formula & symmetry & system & functional & remark & result \\
\hline
Na$_{3}$Ag$_{2}$AuF$_{6}$ & C2/m & +1.6% biaxial strain in the (001) plane & r2SCAN & - & wavenumber of the lowest-lying optical phonon at the Brillouin zone centre (negative if imaginary) 34.17 cm⁻¹; mean high-frequency relative permittivity 3.137; polarization-averaged long-wavelength refractive index 1.771 \\
CaScPt$_{2}$Ga$_{4}$ & Amm2 & - & r2SCAN & - & bare intraband plasma frequency ħω_p 4.70 eV; smallest eigenvalue of the unscreened plasma frequency tensor 4.18 eV; first (lowest) plasmon energy 14.10 eV; −ε$_{1}$/ε$_{2}$ at 633 nm 0.02; α$_{s}$ (opaque sample) 41 %; daylight transmittance of a 10 nm film 24 % \\
Sn$_{5}$W$_{2}$S$_{13}$ & P312 & - & HSE06+D3 & - & magnetization M 0.0 μ_B/atom \\
HfNi$_{2}$Si$_{2}$ & I4/mmm & Li-on-Ni substitution (Li$_{\mathrm{Ni}}$), 1 in 10 & HSE06 & - & average DOS within approximately ±0.4 eV of the Fermi level 0.330 states/eV per atom \\
HfNb2P & I-4 & - & r2SCAN & - & mass per unit volume 9.52 g/cm³; formation energy with respect to competing phases 93 meV atom⁻¹; density of states at the Fermi energy 0.67 per eV per atom \\
MgPuF$_{5}$ & C2/c & - & r2SCAN & - & volume 15 Å^3/atom \\
Cu$_{3}$NiCr$_{8}$Se$_{16}$ & R3m & - & HSE06 & - & calculated energy gap 0.0 eV \\
Au(100) grown on tetragonal BaTiO$_{3}$(100) & - & - & r²SCAN+rVV10 & this method failed a lab check: work of separation & interfacial work of separation 0.990 J/m^2 \\